Calculated properties

* BaHf<sub>4</sub>S<sub>8</sub> (space group R-3m, no. 166): r²SCAN+rVV10 energy above the ground-state hull 12 meV atom⁻¹, atomization energy per atom 6.05 eV per atom, DOS at E<sub>F</sub> 0.32 per eV per atom, γ<sub>bare</sub> 9.8 mJ/(mol K²), density ρ 5.44 g/cc, ΔH<sub>f</sub> (incl. SOC) -1.924 eV per atom
* CaCuAgGe2 (space group I-4m2): r2SCAN energy above the ground-state hull 45 meV atom⁻¹, atomization energy per atom 3.65 eV per atom, DOS at E<sub>F</sub> 0.29 per eV per atom, γ<sub>bare</sub> 3.40 mJ/(mol K²), density ρ 6.28 g/cc
* Ba<sub>3</sub>YIn<sub>4</sub> (space group P4/mmm, no. 123): r2SCAN energy above the ground-state hull 56 meV atom⁻¹, atomization energy per atom 3.01 eV per atom, DOS at E<sub>F</sub> 0.61 per eV per atom, γ<sub>bare</sub> 11.52 mJ/(mol K²), density ρ 5.66 g/cc
* Nb<sub>4</sub>Ir<sub>5</sub>In (space group P4/mmm, no. 123): r2SCAN energy above the ground-state hull 42 meV atom⁻¹, atomization energy per atom 6.89 eV per atom, DOS at E<sub>F</sub> 0.70 per eV per atom, γ<sub>bare</sub> 16.4 mJ/(mol K²), density ρ 14.98 g/cc, ΔH<sub>f</sub> (incl. SOC) -0.508 eV per atom
* Ca<sub>4</sub>GaSi<sub>3</sub> (space group Pmm2, no. 25): r2SCAN energy above the ground-state hull 0.0 meV atom⁻¹, atomization energy per atom 3.76 eV per atom, DOS at E<sub>F</sub> 0.22 per eV per atom, γ<sub>bare</sub> 4.08 mJ/(mol K²), density ρ 2.68 g/cc
* Ag<sub>3</sub>Bi<sub>3</sub>SnSe<sub>8</sub> (space group R-3m, no. 166): r²SCAN+rVV10 energy above the ground-state hull 5 meV atom⁻¹, atomization energy per atom 3.16 eV per atom, DOS at E<sub>F</sub> 0.015 per eV per atom, γ<sub>bare</sub> 0.6 mJ/(mol K²), density ρ 7.38 g/cc, ΔH<sub>f</sub> (incl. SOC) -0.297 eV per atom
* Sr<sub>2</sub>NiZn<sub>2</sub>P<sub>3</sub> (space group P6<sub>3</sub>/mmc, no. 194): r2SCAN energy above the ground-state hull 40 meV atom⁻¹, atomization energy per atom 3.54 eV per atom, DOS at E<sub>F</sub> 0.27 per eV per atom, γ<sub>bare</sub> 5.12 mJ/(mol K²), density ρ 4.71 g/cc
* LaNi<sub>4</sub>P<sub>12</sub> (space group Im-3, no. 204): r2SCAN energy above the ground-state hull 115 meV atom⁻¹, atomization energy per atom 4.15 eV per atom, DOS at E<sub>F</sub> 0.57 per eV per atom, γ<sub>bare</sub> 22.8 mJ/(mol K²), density ρ 4.99 g/cc
* ScAuIn<sub>2</sub> (space group P4/mmm, no. 123): r2SCAN energy above the ground-state hull 66 meV atom⁻¹, atomization energy per atom 3.57 eV per atom, DOS at E<sub>F</sub> 0.44 per eV per atom, γ<sub>bare</sub> 4.12 mJ/(mol K²), density ρ 9.48 g/cc, ΔH<sub>f</sub> (incl. SOC) -0.520 eV per atom
* TiZnBi (space group I4/mmm, no. 139): r2SCAN energy above the ground-state hull 19 meV atom⁻¹, atomization energy per atom 3.02 eV per atom, DOS at E<sub>F</sub> 0.54 per eV per atom, γ<sub>bare</sub> 3.84 mJ/(mol K²), density ρ 8.73 g/cc, ΔH<sub>f</sub> (incl. SOC) -0.171 eV per atom
* Ti<sub>3</sub>V<sub>13</sub> (space group Amm2, no. 38): r2SCAN energy above the ground-state hull 31 meV atom⁻¹, atomization energy per atom 4.65 eV per atom, DOS at E<sub>F</sub> 1.18 per eV per atom, γ<sub>bare</sub> 44.3 mJ/(mol K²), density ρ 5.75 g/cc
* Ca4YS5 (space group I4/mmm): r2SCAN energy above the ground-state hull 10 meV atom⁻¹, atomization energy per atom 5.13 eV per atom, DOS at E<sub>F</sub> 0.15 per eV per atom, γ<sub>bare</sub> 3.6 mJ/(mol K²), density ρ 3.02 g/cc
* CaAu2Si (space group Cmcm): r2SCAN energy above the ground-state hull 52 meV atom⁻¹, atomization energy per atom 3.98 eV per atom, DOS at E<sub>F</sub> 0.28 per eV per atom, γ<sub>bare</sub> 2.60 mJ/(mol K²), density ρ 9.93 g/cc, ΔH<sub>f</sub> (incl. SOC) -0.597 eV per atom
* SrRh<sub>4</sub>Zn<sub>8</sub> (space group I4/mmm, no. 139): r2SCAN energy above the ground-state hull 31 meV atom⁻¹, atomization energy per atom 3.12 eV per atom, DOS at E<sub>F</sub> 0.34 per eV per atom, γ<sub>bare</sub> 10.4 mJ/(mol K²), density ρ 8.29 g/cc
* Ni<sub>3</sub>Zn<sub>4</sub> (space group R-3m, no. 166): r2SCAN energy above the ground-state hull 85 meV atom⁻¹, atomization energy per atom 2.99 eV per atom, DOS at E<sub>F</sub> 0.54 per eV per atom, γ<sub>bare</sub> 8.89 mJ/(mol K²), density ρ 8.17 g/cc
* NiRhBi<sub>2</sub> (space group P-3m1, no. 164): r2SCAN energy above the ground-state hull 83 meV atom⁻¹, atomization energy per atom 3.75 eV per atom, DOS at E<sub>F</sub> 0.58 per eV per atom, γ<sub>bare</sub> 5.48 mJ/(mol K²), density ρ 11.93 g/cc, ΔH<sub>f</sub> (incl. SOC) -0.017 eV per atom
* Ca<sub>3</sub>Ir<sub>2</sub>Zn<sub>3</sub> (space group Pnma, no. 62): r2SCAN energy above the ground-state hull 31 meV atom⁻¹, atomization energy per atom 3.56 eV per atom, DOS at E<sub>F</sub> 0.42 per eV per atom, γ<sub>bare</sub> 7.84 mJ/(mol K²), density ρ 6.86 g/cc, ΔH<sub>f</sub> (incl. SOC) -0.426 eV per atom
* BaMgPtZn<sub>2</sub> (space group Imm2, no. 44): r2SCAN energy above the ground-state hull 75 meV atom⁻¹, atomization energy per atom 2.95 eV per atom, DOS at E<sub>F</sub> 0.47 per eV per atom, γ<sub>bare</sub> 5.55 mJ/(mol K²), density ρ 7.19 g/cc, ΔH<sub>f</sub> (incl. SOC) -0.458 eV per atom
* SrLa<sub>2</sub>Mn<sub>6</sub>Ge<sub>6</sub> (space group I4/mmm, no. 139): r2SCAN energy above the ground-state hull 4 meV atom⁻¹, atomization energy per atom 4.09 eV per atom, DOS at E<sub>F</sub> 0.44 per eV per atom, γ<sub>bare</sub> 15.5 mJ/(mol K²), density ρ 6.29 g/cc
* Ca<sub>3</sub>Cu<sub>4</sub>Zn<sub>4</sub> (space group I-43m, no. 217): r2SCAN energy above the ground-state hull 26 meV atom⁻¹, atomization energy per atom 2.72 eV per atom, DOS at E<sub>F</sub> 0.37 per eV per atom, γ<sub>bare</sub> 9.7 mJ/(mol K²), density ρ 5.07 g/cc
* Ti<sub>4</sub>RhIr<sub>3</sub> (space group I4/mmm, no. 139): r2SCAN energy above the ground-state hull 21 meV atom⁻¹, atomization energy per atom 6.60 eV per atom, DOS at E<sub>F</sub> 0.98 per eV per atom, γ<sub>bare</sub> 18.40 mJ/(mol K²), density ρ 12.19 g/cc, ΔH<sub>f</sub> (incl. SOC) -0.900 eV per atom
* LaTaRu<sub>2</sub> (space group P4/mmm, no. 123): r2SCAN energy above the ground-state hull 98 meV atom⁻¹, atomization energy per atom 6.40 eV per atom, DOS at E<sub>F</sub> 0.77 per eV per atom, γ<sub>bare</sub> 7.24 mJ/(mol K²), density ρ 11.59 g/cc, ΔH<sub>f</sub> (incl. SOC) -0.281 eV per atom
* YRh2GeSi (space group I4mm): r2SCAN energy above the ground-state hull 0.0 meV atom⁻¹, atomization energy per atom 5.79 eV per atom, DOS at E<sub>F</sub> 0.47 per eV per atom, γ<sub>bare</sub> 5.50 mJ/(mol K²), density ρ 7.82 g/cc
* Sr2Au2In (space group C2/c): r2SCAN energy above the ground-state hull 29 meV atom⁻¹, atomization energy per atom 3.31 eV per atom, DOS at E<sub>F</sub> 0.62 per eV per atom, γ<sub>bare</sub> 7.30 mJ/(mol K²), density ρ 8.23 g/cc, ΔH<sub>f</sub> (incl. SOC) -0.752 eV per atom
* Rb<sub>3</sub>Y<sub>2</sub>ThS<sub>6</sub> (space group C2/m, no. 12): r²SCAN+rVV10 energy above the ground-state hull 26 meV atom⁻¹, atomization energy per atom 5.09 eV per atom, DOS at E<sub>F</sub> 0.36 per eV per atom, γ<sub>bare</sub> 10.1 mJ/(mol K²), density ρ 4.34 g/cc, ΔH<sub>f</sub> (incl. SOC) -2.090 eV per atom
* CaNiAl<sub>9</sub> (space group P6<sub>3</sub>/mmc, no. 194): r2SCAN energy above the ground-state hull 2 meV atom⁻¹, atomization energy per atom 3.80 eV per atom, DOS at E<sub>F</sub> 0.29 per eV per atom, γ<sub>bare</sub> 7.5 mJ/(mol K²), density ρ 2.93 g/cc
* CaLa<sub>4</sub>Ga<sub>5</sub> (space group P4/mmm, no. 123): r2SCAN energy above the ground-state hull 90 meV atom⁻¹, atomization energy per atom 3.79 eV per atom, DOS at E<sub>F</sub> 0.50 per eV per atom, γ<sub>bare</sub> 11.8 mJ/(mol K²), density ρ 5.95 g/cc
* La<sub>2</sub>MgGa<sub>4</sub>Al<sub>3</sub> (space group P-4m2, no. 115): r2SCAN energy above the ground-state hull 25 meV atom⁻¹, atomization energy per atom 3.70 eV per atom, DOS at E<sub>F</sub> 0.34 per eV per atom, γ<sub>bare</sub> 8.1 mJ/(mol K²), density ρ 5.22 g/cc
* TiIr5Al4 (space group P4/mmm): r2SCAN energy above the ground-state hull 15 meV atom⁻¹, atomization energy per atom 6.51 eV per atom, DOS at E<sub>F</sub> 0.22 per eV per atom, γ<sub>bare</sub> 5.1 mJ/(mol K²), density ρ 13.51 g/cc, ΔH<sub>f</sub> (incl. SOC) -1.014 eV per atom
* FeCo4Al3 (space group P4/mmm): r2SCAN energy above the ground-state hull 21 meV atom⁻¹, atomization energy per atom 4.74 eV per atom, DOS at E<sub>F</sub> 0.23 per eV per atom, γ<sub>bare</sub> 4.32 mJ/(mol K²), density ρ 6.79 g/cc
* Ca<sub>6</sub>Si<sub>5</sub>N<sub>2</sub> (space group Pmmn, no. 59): r2SCAN energy above the ground-state hull 44 meV atom⁻¹, atomization energy per atom 4.30 eV per atom, DOS at E<sub>F</sub> 0.12 per eV per atom, γ<sub>bare</sub> 3.6 mJ/(mol K²), density ρ 2.48 g/cc
* Mg4GaAl (space group Amm2): r2SCAN energy above the ground-state hull 64 meV atom⁻¹, atomization energy per atom 2.24 eV per atom, DOS at E<sub>F</sub> 0.35 per eV per atom, γ<sub>bare</sub> 4.92 mJ/(mol K²), density ρ 2.70 g/cc